DFT results

SmIr2Si2 [P4/nmm] / r²SCAN / Sm 5d PDOS at E_F (states/eV/Sm atom): 0.64 / Ir 5d PDOS at E_F (states/eV/Ir atom): 0.38 / Si 3p PDOS at E_F (states/eV/Si atom): 0.32
Pd7AuGe2 (palladium gold germanide) [I4/mmm] / r²SCAN / Pd 4d PDOS at E_F (states/eV/Pd atom): 0.24 / Au 5d PDOS at E_F (states/eV/Au atom): 0.21 / Ge 4s PDOS at E_F (states/eV/Ge atom): 0.073 / Ge 4p PDOS at E_F (states/eV/Ge atom): 0.36
L12 Fe3Pt / r²SCAN / Fe 3d PDOS at E_F (states/eV/Fe atom): 1.00 / Pt 5d PDOS at E_F (states/eV/Pt atom): 0.25
Hf-Pt-Cu compound Hf2PtCu [P2_1/m] / r²SCAN / Hf 5d PDOS at E_F (states/eV/Hf atom): 0.74 / Pt 5d PDOS at E_F (states/eV/Pt atom): 0.11 / Cu 3d PDOS at E_F (states/eV/Cu atom): 0.12
La2Pt4In3Si (lanthanum platinum indium silicide) [P-4m2] / r²SCAN / La 5d PDOS at E_F (states/eV/La atom): 0.82 / La 4f PDOS at E_F (states/eV/La atom): 0.10 / Pt 5d PDOS at E_F (states/eV/Pt atom): 0.27 / In 5s PDOS at E_F (states/eV/In atom): 0.073 / In 5p PDOS at E_F (states/eV/In atom): 0.55 / Si 3p PDOS at E_F (states/eV/Si atom): 0.28
Ir4SiP [P4/mmm] / r²SCAN / Ir 5d PDOS at E_F (states/eV/Ir atom): 0.70 / Si 3p PDOS at E_F (states/eV/Si atom): 0.21 / P 3p PDOS at E_F (states/eV/P atom): 0.14
NbMnAl2 [P4/mmm] / r²SCAN / Nb 4d PDOS at E_F (states/eV/Nb atom): 0.73 / Mn 3d PDOS at E_F (states/eV/Mn atom): 0.57 / Al 3p PDOS at E_F (states/eV/Al atom): 0.14
Ni5Si (nickel silicide) [Cm] / r²SCAN / Ni 3d PDOS at E_F (states/eV/Ni atom): 1.20 / Si 3p PDOS at E_F (states/eV/Si atom): 0.22
UAl4 [Imma] / r²SCAN / U 6d PDOS at E_F (states/eV/U atom): 0.33 / U 5f PDOS at E_F (states/eV/U atom): 0.61 / Al 3p PDOS at E_F (states/eV/Al atom): 0.14
La2Au4Ga3Si (lanthanum gold gallium silicide) [P-4m2] / r²SCAN / La 5d PDOS at E_F (states/eV/La atom): 0.81 / La 4f PDOS at E_F (states/eV/La atom): 0.11 / Au 5d PDOS at E_F (states/eV/Au atom): 0.11 / Ga 4s PDOS at E_F (states/eV/Ga atom): 0.056 / Ga 4p PDOS at E_F (states/eV/Ga atom): 0.46 / Si 3p PDOS at E_F (states/eV/Si atom): 0.27
SrRh2Zn2 [I4/mmm] / r²SCAN / Sr 4d PDOS at E_F (states/eV/Sr atom): 0.26 / Rh 4d PDOS at E_F (states/eV/Rh atom): 0.60 / Zn 3d PDOS at E_F (states/eV/Zn atom): 0.017
Ag4Bi3GeTe8 [R-3m] / r2SCAN+rVV10 / Te 5p PDOS at E_F (states/eV/Te atom): 0.35
Sc3Mg3In2 [Pmmm] / r²SCAN / Sc 3d PDOS at E_F (states/eV/Sc atom): 1.13 / In 5s PDOS at E_F (states/eV/In atom): 0.011 / In 5p PDOS at E_F (states/eV/In atom): 0.45
Gd-Ni compound Gd3Ni2 [C2/m] / r²SCAN / Gd 5d PDOS at E_F (states/eV/Gd atom): 0.86 / Gd 4f PDOS at E_F (states/eV/Gd atom): 0.029 / Ni 3d PDOS at E_F (states/eV/Ni atom): 0.36
Zr-Nb-Sn compound ZrNbSn [I4/mmm] / r²SCAN / Zr 4d PDOS at E_F (states/eV/Zr atom): 0.63 / Nb 4d PDOS at E_F (states/eV/Nb atom): 0.60 / Sn 5s PDOS at E_F (states/eV/Sn atom): 0.006 / Sn 5p PDOS at E_F (states/eV/Sn atom): 0.12
Y-Zn-Ga compound YZnGa [Immm] / r²SCAN / Y 4d PDOS at E_F (states/eV/Y atom): 1.20 / Zn 3d PDOS at E_F (states/eV/Zn atom): 0.018 / Ga 4s PDOS at E_F (states/eV/Ga atom): 0.009 / Ga 4p PDOS at E_F (states/eV/Ga atom): 0.28
Sc-Zr-Cu compound Sc2ZrCu3 [P4/mmm] / r²SCAN / Sc 3d PDOS at E_F (states/eV/Sc atom): 0.77 / Zr 4d PDOS at E_F (states/eV/Zr atom): 1.03 / Cu 3d PDOS at E_F (states/eV/Cu atom): 0.11
Y-Pt-Au compound YPtAu2 [I4/mmm] / r²SCAN / Y 4d PDOS at E_F (states/eV/Y atom): 0.38 / Pt 5d PDOS at E_F (states/eV/Pt atom): 0.16 / Au 5d PDOS at E_F (states/eV/Au atom): 0.10
Mg-Fe compound Mg13Fe [C2/m] / r²SCAN / Fe 3d PDOS at E_F (states/eV/Fe atom): 1.28
Ca2YPt2 [P4/mbm] / r²SCAN / Ca 3d PDOS at E_F (states/eV/Ca atom): 0.38 / Y 4d PDOS at E_F (states/eV/Y atom): 1.07 / Pt 5d PDOS at E_F (states/eV/Pt atom): 0.20
Ti4SnPN2 [P-6m2] / r²SCAN / Ti 3d PDOS at E_F (states/eV/Ti atom): 0.90 / Sn 5s PDOS at E_F (states/eV/Sn atom): 0.040 / Sn 5p PDOS at E_F (states/eV/Sn atom): 0.20 / P 3p PDOS at E_F (states/eV/P atom): 0.098 / N 2p PDOS at E_F (states/eV/N atom): 0.057
Ti-Mo-Al compound Ti2MoAl [Fm-3m] / r²SCAN / Ti 3d PDOS at E_F (states/eV/Ti atom): 1.07 / Mo 4d PDOS at E_F (states/eV/Mo atom): 0.31 / Al 3p PDOS at E_F (states/eV/Al atom): 0.17
Pd-Zn compound Pd3Zn5 [Cmmm] / r²SCAN / Pd 4d PDOS at E_F (states/eV/Pd atom): 0.24 / Zn 3d PDOS at E_F (states/eV/Zn atom): 0.007
Y-Ni-Cu-Zn compound YNiCu2Zn [Imm2] / r²SCAN / Y 4d PDOS at E_F (states/eV/Y atom): 0.76 / Ni 3d PDOS at E_F (states/eV/Ni atom): 0.51 / Cu 3d PDOS at E_F (states/eV/Cu atom): 0.11 / Zn 3d PDOS at E_F (states/eV/Zn atom): 0.010